Simulation summary

When interstitial H in zinc-blende AlAs [F-43m] is calculated with DFT-HSE06, the (+1/-1) transition level above the valence band is 1.09 eV and the (+1/-1) transition level below the conduction band is 1.00 eV. We ran r2SCAN with HSE06 band edges on a praseodymium-site vacancy in Pr2(HPO3)3·H2O [P2_1/c, monoclinic] (reduced coordinates (0.09, 0.21, 0.46), position 4e) (remark: 4f levels left out) and found that its (-1/-3) transition level above the valence band is 4.31 eV and its (-1/-3) transition level below the conduction band is 3.12 eV.